Simulation summary

- Pd (Fm-3m): PBE unit cell volume 60.92 Å³, number of atoms in the cell 4
- 1T-SnSSe: SevenNet-0+D3(BJ) (machine-learned potential) unit cell volume 69.70 Å³, number of formula units Z 1